Calculated properties

According to r2SCAN+rVV10, a neutral phosphorus vacancy (V(P)) in CdSnP2 chalcopyrite (P-rich) has a defect formation energy of 1.82 eV.
According to r2SCAN+D3(BJ)-ATM+SOC, a neutral cesium vacancy (V(Cs)) (8-fold site) in Cs2PSe5 (P-1, no. 2) (32-site supercell, all Δμ = 0 relative to the elemental phases) (remark: doubtful: it includes the strain energy of another functional's geometry) has a defect formation energy of 4.12 eV.
At the r2SCAN+rVV10 level, a neutral O vacancy in ZrW2O8 (P-3m1) (site 2d at 1/3 2/3 0.63, O-rich) shows a defect formation energy of 5.05 eV.
At the SevenNet-0 (machine-learned potential) level, a neutral Zn-on-Mg antisite (12-fold site) in Mg2ScZn (P4mm) (32-atom cell, from the pure elements) (remark: doubtful: it relaxed to a cell whose proportions differ from the given one's by over 8%) shows a defect formation energy of -0.25 eV.